DFT results

Formula, Space group, Case, Functional, Result
Cu₄BaP₂, "C2/m, no. 12", -, HISS, average DOS within approximately ±0.4 eV of the Fermi level 0.232 states/eV per atom
RhMoTi₂, "P4/mmm, no. 123", "P4/mmm-ordered, unlike-pair fraction 33%", PBEsol, average DOS within approximately ±0.4 eV of the Fermi level 0.778 states/eV per atom; energy per atom referenced to the Fm3̄m atomic arrangement 7.803 meV atom⁻¹
A15 V3Sn, Pm-3n, "Mo substituting for V, 16.7% Mo", BEEF-vdW, average DOS within approximately ±0.4 eV of the Fermi level 1.232 states/eV per atom
Ta7Co6, R-3m, at 1.5 GPa, TM, average DOS within approximately ±0.4 eV of the Fermi level 1.014 states/eV per atom
Sn₂Pt₉Sb, "P4/mmm, no. 123", "neutral interstitial N atom, 24-site supercell", PBEsol, average DOS within approximately ±0.4 eV of the Fermi level 0.447 states/eV per atom
Al₃CuLiNiZr₃, "P6̄2c, no. 190", at 6 GPa, PBEsol, average DOS within approximately ±0.4 eV of the Fermi level 0.633 states/eV per atom
RbKTl2In4Te4, C2/m, -, rMGGAC, average DOS within approximately ±0.4 eV of the Fermi level 0.249 states/eV per atom
MgPt5As, P4/mmm, "Sb substituting for As, 1 in 4", MS0, average DOS within approximately ±0.4 eV of the Fermi level 0.408 states/eV per atom
LaIr2B2N, I4/mmm, -, rev-vdW-DF2, average DOS within approximately ±0.4 eV of the Fermi level 0.187 states/eV per atom
Cu2RuPtZn, C2, -, r²SCAN, average DOS within approximately ±0.4 eV of the Fermi level 0.826 states/eV per atom; formation energy referenced to the C2/c phases of Cu₃PtZn and Ru₃PtZn 134.5 meV atom⁻¹
Hf₆CN, "P312, no. 149", -, r²SCAN, average DOS within approximately ±0.4 eV of the Fermi level 0.598 states/eV per atom
Ta2Pt2Se5Te3, P3m1, "Br substituting for Se (site 5 of 5), 1 in 20", HSE06+D3(BJ), average DOS within approximately ±0.4 eV of the Fermi level 0.348 states/eV per atom